First-principles data

With r²SCAN with HSE06 band edges, we obtain for the O self-interstitial in Cu2O3 (space group Fdd2) a 0–0 transition energy for electron capture starting from charge state +1 of 1.08 eV, a relaxation energy for electron capture in charge state +1 of 0.97 eV, an average phonon energy ⟨ħω⟩ for electron trapping at a defect of charge +1 of 25 meV, a lower limit of the Huang-Rhys parameter for electron capture at q = +1 of 39.1 and a classical barrier for electron capture by multiphonon emission at a center of charge +1 of 0.00 eV.

With r²SCAN with HSE06 band edges, we obtain for a missing Sr atom in Sr3GeO5 (space group P4/ncc) (8f site at (0.06, 0.94, 0.25)) a 0–0 transition energy for electron capture starting from charge state -1 of 3.31 eV, a relaxation energy for electron capture in charge state -1 of 0.76 eV, an average phonon energy ⟨ħω⟩ for electron trapping at a defect of charge -1 of 40 meV, a lower limit of the Huang-Rhys parameter for electron capture at q = -1 of 19.2, a classical barrier for electron capture by multiphonon emission at a center of charge -1 of 2.13 eV and a PL peak position for radiative electron capture by the -1 charge state of 2.55 eV.

With r²SCAN with HSE06 band edges, we obtain for Li on Ca's site in Ca2PdO4 (space group Pbam) (remark: further charges may be stable) a 0–0 transition energy for electron capture starting from charge state 0 of 1.97 eV, a relaxation energy for electron capture in charge state 0 of 0.46 eV, an average phonon energy ⟨ħω⟩ for electron trapping at a defect of charge 0 of 63 meV, a lower limit of the Huang-Rhys parameter for electron capture at q = 0 of 7.4, a classical barrier for electron capture by multiphonon emission at a center of charge 0 of 1.21 eV and a PL peak position for radiative electron capture by the 0 charge state of 1.50 eV.

With r²SCAN with HSE06 band edges, we obtain for O at the P position in CdGaPS (space group R3m) a zero-phonon energy for hole capture at a centre of charge -1 of 1.22 eV, a dFC (hole capture, initial charge state -1) of 0.44 eV, an average vibrational quantum for hole capture by a center of charge -1 of 32 meV, a ΔEb (classical, nonradiative hole capture, q = -1) of 0.34 eV, an emission peak energy for radiative hole capture in charge state -1 of 0.78 eV and a FWHM at 300 K of the luminescence from hole capture by a centre of charge -1 of 0.38 eV.

Calculations on a S-on-W antisite in WSeS (space group P-3m1) with r²SCAN+rVV10 with HSE06 band edges yield a zero-phonon energy for hole capture at a centre of charge -1 of 0.76 eV, a dFC (hole capture, initial charge state -1) of 0.04 eV, an emission peak energy for radiative hole capture in charge state -1 of 0.72 eV and a FWHM at 300 K of the luminescence from hole capture by a centre of charge -1 of 0.10 eV.

With r²SCAN with HSE06 band edges, we obtain for a missing Ga atom in ZnGaAlO4 (space group Imma) a 0–0 transition energy for electron capture starting from charge state -2 of 2.12 eV, a relaxation energy for electron capture in charge state -2 of 1.13 eV, an average phonon energy ⟨ħω⟩ for electron trapping at a defect of charge -2 of 67 meV, a lower limit of the Huang-Rhys parameter for electron capture at q = -2 of 16.8, a classical barrier for electron capture by multiphonon emission at a center of charge -2 of 0.22 eV and a PL peak position for radiative electron capture by the -2 charge state of 0.99 eV.

Calculations on a Ta-on-Cu antisite in AgCu2TaSe4 (space group P-42m) with r²SCAN+rVV10 with HSE06 band edges yield a 0–0 transition energy for electron capture starting from charge state +1 of 1.28 eV, a relaxation energy for electron capture in charge state +1 of 0.03 eV, a PL peak position for radiative electron capture by the +1 charge state of 1.25 eV and a photoluminescence linewidth at 300 K for recombination of a conduction-band electron with the defect in charge state +1 of 0.09 eV.

Calculations on Pb at the Ga position in ZnInGaO4 (space group R3m) with DD-RSH-CAM (remark: further charges may be stable) yield a zero-phonon energy for hole capture at a centre of charge 0 of 3.69 eV, a dFC (hole capture, initial charge state 0) of 1.01 eV, an average vibrational quantum for hole capture by a center of charge 0 of 72 meV, a lower-bound Huang-Rhys factor for capture of a hole by the defect with charge 0 of 14.0, a ΔEb (classical, nonradiative hole capture, q = 0) of 1.76 eV and an emission peak energy for radiative hole capture in charge state 0 of 2.67 eV.